DFT results

With DFT (PBEsol), we obtain for Ga4Na (I4/mmm) a unit-cell volume (10 atoms) of 199.0 Å³.